Simulation summary

CaAu2F12 (space group P-4m2, tetragonal), electrons; HSE06 + spin-orbit coupling; peak τ-scaled power factor σS²/τ at 300 K 7.3 ×10¹⁰ W/(m K² s); peak τ-scaled power factor σS²/τ at 600 K 16 ×10¹⁰ W/(m K² s); peak τ-scaled power factor σS²/τ at 900 K 19 ×10¹⁰ W/(m K² s)